Simulation summary

formula & symmetry & system & theory & result \\
\hline
Y6TeSe2S3 & C2/m & - & HSE06 hybrid DFT & computed band-gap energy (incl. SOC) 0.00 eV \\
HfTiAs2 & P-3m1 & - & r2SCAN meta-GGA & computed band-gap energy (incl. SOC) 0.00 eV \\
MgSe1−xSx (x = 0.889) & F-43m & randomly substituted solid solution & HSE06 hybrid DFT & computed band-gap energy (incl. SOC) 4.28 eV; computed band gap bowing parameter 1.35 eV; bowing parameter with spin-orbit coupling 1.58 eV \\
HgS1−xTex (x = 0.381) & P3221 & randomly substituted solid solution & HSE06 hybrid DFT & computed band-gap energy (incl. SOC) 1.54 eV; computed minimum direct band gap 1.73 eV; computed band gap bowing parameter 0.89 eV \\
Ba4SeSI2 & P2/m & - & HSE06 hybrid DFT & computed band-gap energy (incl. SOC) 0.00 eV \\
Fe2Ta4N & Fd-3m & - & r2SCAN meta-GGA & computed band-gap energy (incl. SOC) 0.00 eV \\
TlAgCa & P-6m2 & - & r2SCAN meta-GGA & computed band-gap energy (incl. SOC) 0.00 eV \\
RuPtBaO6 & P312 & - & r2SCAN meta-GGA & computed band-gap energy (incl. SOC) 0.00 eV \\
Al4Cu3PtLa2 & P-4m2 & - & r2SCAN meta-GGA & computed band-gap energy (incl. SOC) 0.00 eV \\
BiIn2Ba6 & Immm & - & r2SCAN meta-GGA & computed band-gap energy (incl. SOC) 0.00 eV \\
Sn2PdMg & Cmcm & - & r2SCAN meta-GGA & computed band-gap energy (incl. SOC) 0.00 eV \\
Zr2PaK3Te6 & C2/m & - & r2SCAN+rVV10 & computed band-gap energy (incl. SOC) 0.00 eV \\